First-principles data

We ran r²SCAN+rVV10 on Rb$_2$CuAlP$_2$ (space group Ibam) and found that its electron occupation of the 4p subshell per rubidium atom is 6.0, its occupied Rb 4p band center relative to the valence band maximum is -12.64 eV, its electron occupation of the 3d subshell per copper atom is 9.8, its occupied Cu 3d band center relative to the valence band maximum is -2.26 eV, its electron occupation of the 3p subshell per aluminum atom is 1.9 and its electron occupation of the 3p subshell per phosphorus atom is 4.4. We ran r2SCAN on KCN$_4$HO$_5$ (space group Cc) and found that its electron occupation of the 1s subshell per hydrogen atom is 0.5, its occupied H 1s band center relative to the valence band maximum is -8.56 eV, its electron occupation of the 2p subshell per oxygen atom is 4.5 and its occupied O 2p band center relative to the valence band maximum is -2.82 eV. When MgTaIrZn (space group F$\bar{4}$3m) is calculated with r2SCAN, the electron occupation of the 5d subshell per tantalum atom is 4.5, the occupied Ta 5d band center relative to the valence band maximum is -2.63 eV, the electron occupation of the 5d subshell per iridium atom is 8.1, the occupied Ir 5d band center relative to the valence band maximum is -3.34 eV, the electron occupation of the 3d subshell per zinc atom is 9.9 and the occupied Zn 3d band center relative to the valence band maximum is -7.71 eV. We ran r²SCAN+U on Li2MoOF5 (space group Cm) and found that its electron occupation of the 4d subshell per molybdenum atom is 3.3, its occupied Mo 4d band center relative to the valence band maximum is -4.49 eV, its electron occupation of the 2p subshell per oxygen atom is 4.6, its occupied O 2p band center relative to the valence band maximum is -3.42 eV, its electron occupation of the 2p subshell per fluorine atom is 5.6 and its occupied F 2p band center relative to the valence band maximum is -3.92 eV. When Sc5GaAl4 (space group P4/mmm) is calculated with r2SCAN, the electron occupation of the 3p subshell per aluminum atom is 2.4 and the occupied Al 3p band centre relative to E$_F$ is -2.78 eV. We ran r2SCAN on Y3Mg3IrPdCu (space group P-6) and found that its electron occupation of the 3d subshell per copper atom is 9.8 and its occupied Cu 3d band centre relative to E$_F$ is -3.26 eV. When Hf$_2$ZrMn (space group Cmcm) is calculated with r2SCAN, the electron occupation of the 5d subshell per hafnium atom is 3.1, the occupied Hf 5d band centre relative to E$_F$ is -1.68 eV, the electron occupation of the 4d subshell per zirconium atom is 3.1, the occupied Zr 4d band centre relative to E$_F$ is -1.60 eV, the electron occupation of the 3d subshell per manganese atom is 5.6 and the occupied Mn 3d band centre relative to E$_F$ is -2.76 eV. When Sc4RuPd3 (space group P4/mmm) is calculated with r2SCAN, the electron occupation of the 3d subshell per scandium atom is 1.8, the occupied Sc 3d band centre relative to E$_F$ is -2.36 eV, the electron occupation of the 4d subshell per ruthenium atom is 7.6, the occupied Ru 4d band centre relative to E$_F$ is -2.10 eV, the electron occupation of the 4d subshell per palladium atom is 9.3 and the occupied Pd 4d band centre relative to E$_F$ is -3.69 eV. We ran r²SCAN+U on ScV$_2$O$_6$ (space group Cm) and found that its electron occupation of the 3d subshell per scandium atom is 1.1, its occupied Sc 3d band center relative to the valence band maximum is -4.57 eV, its electron occupation of the 3d subshell per vanadium atom is 2.9, its occupied V 3d band center relative to the valence band maximum is -4.84 eV, its electron occupation of the 2p subshell per oxygen atom is 4.8 and its occupied O 2p band center relative to the valence band maximum is -4.31 eV. When LiAcPuO$_6$ (space group P312) is calculated with r2SCAN, the electron occupation of the 6d subshell per actinium atom is 0.9, the occupied Ac 6d band center relative to the valence band maximum is -2.71 eV, the electron occupation of the 5f subshell per actinium atom is 0.4, the occupied Ac 5f band center relative to the valence band maximum is -2.02 eV, the electron occupation of the 6d subshell per plutonium atom is 1.7 and the occupied Pu 6d band center relative to the valence band maximum is -3.60 eV. When SrIrIn2Ga2 (space group Pmma) is calculated with r2SCAN, the electron occupation of the 5d subshell per iridium atom is 8.1, the occupied Ir 5d band centre relative to E$_F$ is -2.94 eV, the electron occupation of the 5s subshell per indium atom is 1.2, the occupied In 5s band centre relative to E$_F$ is -5.52 eV, the electron occupation of the 5p subshell per indium atom is 2.3 and the occupied In 5p band centre relative to E$_F$ is -2.65 eV. We ran r²SCAN+U+rVV10 on C$_{12}$H$_{20}$N$_2$NiO$_{12}$ (space group P$\bar{1}$) and found that its electron occupation of the 2p subshell per nitrogen atom is 3.7, its occupied N 2p band center relative to the valence band maximum is -6.59 eV, its electron occupation of the 1s subshell per hydrogen atom is 0.5, its occupied H 1s band center relative to the valence band maximum is -6.86 eV, its electron occupation of the 3d subshell per nickel atom is 8.2 and its occupied Ni 3d band center relative to the valence band maximum is -2.12 eV. We ran r2SCAN on PtAuZn (space group Amm2) and found that its electron occupation of the 5d subshell per platinum atom is 9.3, its occupied Pt 5d band centre relative to E$_F$ is -3.09 eV, its electron occupation of the 5d subshell per gold atom is 9.7, its occupied Au 5d band centre relative to E$_F$ is -4.86 eV, its electron occupation of the 3d subshell per zinc atom is 10 and its occupied Zn 3d band centre relative to E$_F$ is -7.52 eV. We ran r2SCAN on La$_2$O$_2$(O$_2$) (space group C2/m) and found that its electron occupation of the 5d subshell per lanthanum atom is 1.1, its occupied La 5d band center relative to the valence band maximum is -2.20 eV, its electron occupation of the 4f subshell per lanthanum atom is 0.2, its occupied La 4f band center relative to the valence band maximum is -1.28 eV, its electron occupation of the 2p subshell per oxygen atom is 4.5 and its occupied O 2p band center relative to the valence band maximum is -2.08 eV. When CeFe2F8 (space group Cm) is calculated with r²SCAN+U, the electron occupation of the 5d subshell per cerium atom is 0.9, the occupied Ce 5d band center relative to the valence band maximum is -6.20 eV, the electron occupation of the 4f subshell per cerium atom is 1.1, the occupied Ce 4f band center relative to the valence band maximum is -0.37 eV, the electron occupation of the 3d subshell per iron atom is 5.8 and the occupied Fe 3d band center relative to the valence band maximum is -5.92 eV. When La$_5$Cu$_3$ (space group P4/mmm) is calculated with r2SCAN, the electron occupation of the 5d subshell per lanthanum atom is 2.3, the occupied La 5d band centre relative to E$_F$ is -1.45 eV, the electron occupation of the 4f subshell per lanthanum atom is 0.1, the occupied La 4f band centre relative to E$_F$ is -1.14 eV, the electron occupation of the 3d subshell per copper atom is 9.7 and the occupied Cu 3d band centre relative to E$_F$ is -3.01 eV.